Compound & Space group & Theory & Nearest-neighbour Ag–F distance [Å] & Nearest-neighbour Ca–F distance [Å] & Nearest-neighbour Ba–F distance [Å] \\
\hline
monoclinic BaCaAgF7 & P21/c, no. 14 & r²SCAN & 2.06 & 2.20 & 2.60 \\